When trigonal In2NP in P3m1, trigonal is calculated with PET-OMat-S (machine-learned potential), the cell volume is 251.8 Å³ and the number of atoms in the cell is 12.